Calculated properties

delafossite AgAlO2 (space group R-3m) / MACE-MPA-0 (machine-learned potential) / cell volume (hexagonal axes): 138.2 Å³ / number of formula units Z: 3 / volume per atom: 11.52 Å³
rhombohedral RuCoNi2 (space group #166) / DFT (PBEsol) / cell volume (hexagonal axes): 135.8 Å³ / number of atoms in the cell: 12
monoclinic Si4C3Sn (space group #8) / DFT (PBE) / cell volume: 228.7 Å³ / number of atoms in the cell: 16
rhombohedral Kr (space group #166) / PET-OMat-S+D3(BJ) (machine-learned potential) / cell volume (hexagonal axes): 466.8 Å³ / number of atoms in the cell: 9 / volume per atom: 51.87 Å³
monoclinic Li4CoFeO6 (space group #8) / r2SCAN meta-GGA / cell volume: 254.4 Å³ / number of formula units Z: 2 / volume per atom: 10.60 Å³
rhombohedral CaCu3 (space group #166) / optB88-vdW / cell volume (hexagonal axes): 217.9 Å³ / number of formula units Z: 3
Li2Sr2Mg2O5 (space group P-3m1) / rigid-ion Morse (force field) / cell volume (Z = 1): 128.2 Å³ / volume per atom: 11.65 Å³
K3CaZn2F9 (space group P-3m1) / r2SCAN meta-GGA / cell volume (Z = 1): 216.8 Å³ / volume per atom: 14.45 Å³